Simulation summary

At the r2SCAN+rVV10 level, cadmium diarsenide [No. 14] shows a theoretical density of 5.37 g/cm³, an energy relative to competing phases of 24 meV atom⁻¹ and an E_coh per atom of 2.59 eV/atom. Experiment gives CdAs2 (I4122) a density of 5.86 g/cm³ (293 K).

At the optPBE-vdW level, LiNbIrAl [No. 129] shows an average DOS within approximately ±0.4 eV of the Fermi level of 0.579 states/eV per atom and an energy relative to the ordered F-43m structure of 397.6 meV atom⁻¹.

According to r2SCAN+rVV10, CsRbAgBi [Ama2] has an electron m* (∥ b) of 0.19 m_0, a m_e*[100] of 0.23 m_0 and a conduction-band effective mass along c of 0.25 m_0.

According to r2SCAN meta-GGA, the (100) surface plane of NiPd5 [No. 123] (half a plane of NiPd2 termination above 3 Pd) has an azimuthally averaged tensile surface stress of 1.6 N/m.